DFT results

Within r2SCAN with HSE06 band edges, AgSr on amorphous SiO2 (remark: a learned potential made the glass; doubtful) is found to have a p-type Schottky barrier height of 6.30 eV.

Within r2SCAN with HSE06 band edges, a-HfO2 with a crystalline Nb3MoC4 overlayer (remark: a learned potential made the glass; doubtful) is found to have a p-type Schottky barrier height of 3.675 eV.

Within r2SCAN+rVV10 with HSE06 band edges, monolayer BiOBr on Sb(01-12) (remark: this method failed a lab check: a barrier's change between two contacts, against spectra) is found to have a p-type Schottky barrier height of 3.39 eV.

CoGe (001) [C2/m] deposited on Nb2Se9 (001) [P-1] was studied in r2SCAN+rVV10 with HSE06 band edges (remark: this method failed a lab check: a barrier's change between two metals on one substrate), where its p-type Schottky barrier height equals 1.21 eV.

Within r2SCAN with HSE06 band edges, a-SiO2 with a Co3Ir overlayer (remark: a learned potential made the glass; doubtful) is found to have a p-type Schottky barrier height of 4.887 eV.

the a-Si0.8Nd0.2O1.9–GaN interface was studied in r2SCAN with hybrid band edges (remark: a learned potential made the glass; 4f levels left out), where its hole tunneling barrier equals 1.323 eV.

a HfN (100) contact to single-layer BiOI was studied in r2SCAN+rVV10 with HSE06 band edges (remark: this method failed a lab check: a barrier's change between two contacts, against spectra), where its p-type Schottky barrier height equals 2.89 eV.

a-ZrO2 with a crystalline Mo3TaC4 overlayer, with 7 O/nm² at the interface was studied in r2SCAN with HSE06 band edges (remark: a learned potential made the glass; doubtful), where its p-type Schottky barrier height equals 3.483 eV.

a-HfO2 with a W3Ir overlayer was studied in r2SCAN with HSE06 band edges (remark: a learned potential made the glass; doubtful), where its p-type Schottky barrier height equals 3.842 eV.

Within r2SCAN+rVV10 with HSE06 band edges, I41md NbP(001) on Pm-3m SrTiO3(110) (remark: this method failed a lab check: a barrier's change between two metals on one substrate) is found to have a p-type Schottky barrier height of 3.22 eV.

a Mg (0001) contact to single-layer BiOI was studied in r2SCAN+rVV10 with HSE06 band edges (remark: this method failed a lab check: a barrier's change between two contacts, against spectra), where its p-type Schottky barrier height equals 2.61 eV.

a-ZrO2 with a crystalline HfZrN2 overlayer, with 4.5 O/nm² at the interface was studied in r2SCAN with HSE06 band edges (remark: a learned potential made the glass; doubtful), where its p-type Schottky barrier height equals 3.954 eV.

crystalline Ir3Al on amorphous HfSiO4 was studied in r2SCAN with HSE06 band edges (remark: a learned potential made the glass; doubtful), where its p-type Schottky barrier height equals 3.897 eV.

Er (0001) [P63/mmc] deposited on ZnSnF6 (01-12) [R-3] was studied in r2SCAN+rVV10 with HSE06 band edges (remark: this method failed a lab check: a barrier's change between two metals on one substrate; 4f levels left out), where its p-type Schottky barrier height equals 6.11 eV.

Within r2SCAN with HSE06 band edges, a-ZrO2 with a crystalline Ru3Hf overlayer (remark: a learned potential made the glass; doubtful) is found to have a p-type Schottky barrier height of 3.904 eV.

crystalline Ir3Nb on amorphous ZrO2 with 2 O/nm² between them was studied in r2SCAN with HSE06 band edges (remark: a learned potential made the glass; doubtful), where its p-type Schottky barrier height equals 3.111 eV.

a-Al2O3 with a crystalline Nb3TaN4 overlayer, with 4.5 O/nm² at the interface was studied in r2SCAN with HSE06 band edges (remark: a learned potential made the glass; doubtful), where its p-type Schottky barrier height equals 3.229 eV.

a-ZrO2 with a SnZn overlayer was studied in r2SCAN with HSE06 band edges (remark: a learned potential made the glass; doubtful), where its p-type Schottky barrier height equals 3.873 eV.

Within r2SCAN with HSE06 band edges, a-SiO2 with a Sr3Sn overlayer (remark: a learned potential made the glass; doubtful) is found to have a p-type Schottky barrier height of 6.452 eV.

the a-Y0.6Ti0.4O1.7–4H-SiC interface was studied in r2SCAN with hybrid band edges (remark: a learned potential made the glass), where its hole tunneling barrier equals 2.446 eV.

a-HfO2 with a Ba3Au overlayer was studied in r2SCAN with HSE06 band edges (remark: a learned potential made the glass; doubtful), where its p-type Schottky barrier height equals 4.616 eV.

Within r2SCAN with HSE06 band edges, crystalline Zr3ScN4 on amorphous ZrO2 (remark: a learned potential made the glass; doubtful) is found to have a p-type Schottky barrier height of 4.316 eV.

Within r2SCAN with HSE06 band edges, a-ZrO2 with a crystalline Mo3AlC4 overlayer, with 2 O/nm² at the interface (remark: a learned potential made the glass; doubtful) is found to have a p-type Schottky barrier height of 4.031 eV.

Within r2SCAN with hybrid band edges, the a-Y0.8Sc0.2O0.91N0.39–4H-SiC interface (remark: a learned potential made the glass) is found to have a hole tunneling barrier of 0.574 eV.